compound	space group	case	method	remark	result
amorphous B40H27C23N10 at 1.783 g/cm³	-	-	r2SCAN+rVV10	a learned potential made the glass	Young's modulus (Y) 126.530 GPa; mean coordination number (MCN) 3.796; mean nearest-neighbour bond distance 1.611 angstrom; energy of formation -0.079 eV/atom; calculated pressure -0.988 GPa
KCa2AcSe4	P2/m, no. 10	-	r2SCAN+rVV10 shifted to the HSE06 gap	-	calculated absorption onset relative to the band gap 0.99 eV; direct absorption onset at α = 10 μm⁻¹ 3.54 eV; 589 nm absorption coefficient due to k-conserving transitions 0.00 per μm; ideal solar cell efficiency for a 0.5 μm thick absorber with direct absorption only 3.1 %
C4H8GeO8	P21/c	-	r2SCAN+rVV10	-	modulus of rigidity 15.0 GPa; Young's modulus (Y) 37.5 GPa; Poisson ratio (ν) 0.25; volumetric mass density 2.38 g/cc; modulus of hydrostatic compression 23.3 GPa; universal elastic anisotropy (AU) 1.1
MnSc6O12	R-3, no. 148	-	r2SCAN+U	-	calculated E_gap 0.26 eV
MgRuTaO6	P42nm, no. 102	-	r2SCAN shifted to the HSE06 gap	-	calculated absorption onset relative to the band gap 0.08 eV; direct absorption onset at α = 10 μm⁻¹ 2.71 eV; 589 nm absorption coefficient due to k-conserving transitions 0.00 per μm; ideal solar cell efficiency for a 0.5 μm thick absorber with direct absorption only 12.6 %
CaMgSn	P63mc	-	PBEsol	-	lowest zone-centre optic mode frequency (negative when imaginary) 86.18 cm^-1
La2InSn	Amm2, no. 38	-	r²SCAN	-	magnitude of ms(La) with SOC 0.18 Bohr magnetons; net μ_spin (SOC) 0.98 μB per formula unit
Ni2MnSnO6	R3, no. 146	-	r2SCAN+U	-	average on-site force constant of Ni 217 N/m; average on-site force constant of Mn 405 N/m; average on-site force constant of Sn 391 N/m; average on-site force constant of O 221 N/m
Sc3P2Te	P63/mmc	(10-12) surface	r²SCAN	-	work function 2.90 eV
Sr3AsP2	P-62m, no. 189	-	r2SCAN+rVV10	-	E_f -1.26 eV/atom
C6H2PO2F5	P21, no. 4	vacancy on the hydrogen sublattice, 2a position (0.47, 0.0, 0.89), optimal growth conditions for forming this defect	r2SCAN+rVV10 with HSE06 band edges	-	formation energy with the Fermi level at midgap 0.98 eV
Mg3Pd12Al	P4/mmm, no. 123	-	r²SCAN	-	worst-axis resistivity scaling figure of merit ρ0 × λ 11.3 ×10⁻¹⁶ Ω m²
Ta36Os8C35	P-3, no. 147	without spin polarization	r²SCAN	-	modulus of rigidity 175 GPa; Young's modulus (Y) 447 GPa
MgTa2O6	Pbcn	at 300 K	r²SCAN	-	phonon frequency below which 50% of the heat is carried for a grain size of 100 nm 76 cm^-1; phonon frequency below which 90% of the heat is carried for a grain size of 100 nm 272 cm^-1
Sc6RuAl3	P21/m, no. 11	-	r²SCAN	-	E_f -0.44 eV/atom
AgMoF6	P-1, no. 2	-	r2SCAN+U	-	V/N 15.5 Å³ per atom
SrNp2N4	I41/amd, no. 141	-	HSE06	-	calculated direct band gap 2.39 eV
K2AlF6	P-3m1, no. 164	-	r²SCAN	-	nearest-neighbour Al–F distance 1.80 angstrom; nearest-neighbour K–F distance 2.79 angstrom
a-(TiO2)0.953(Bi2O3)0.047	-	-	r2SCAN+rVV10	a learned potential made the glass	ε∞ 5.65; ε(0) 33.2
CaMgGe	P63/mmc	-	PBEsol	-	B0 45 GPa
BaCdTiSe4	P21/m, no. 11	-	PBEsol	-	V/N 27.5 Å³ per atom
D03-ordered Fe3Al	-	(001) plane strained biaxially by +1%	SevenNet-0 (machine-learned potential)	without LO-TO splitting	ω_max(Γ) 335 cm^-1
AgInSiSe4	I-4, no. 82	-	r2SCAN and r2SCAN+rVV10	signs depend on the cell's orientation	r41 (electronic contribution) -2.95 pm/V; r63 (electronic contribution) -2.91 pm/V; r13 (electronic contribution) 2.03 pm/V; r51 (electronic contribution) 2.06 pm/V
Cu3SnSe2S2	C2, no. 5	-	r²SCAN	-	Fermi-level DOS projected onto Cu 3d orbitals (per eV per Cu atom) 0.56; Fermi-level DOS projected onto Sn 5s orbitals (per eV per Sn atom) 0.013; Fermi-level DOS projected onto Sn 5p orbitals (per eV per Sn atom) 0.047; Fermi-level DOS projected onto Se 4p orbitals (per eV per Se atom) 0.57; Fermi-level DOS projected onto S 3p orbitals (per eV per S atom) 0.42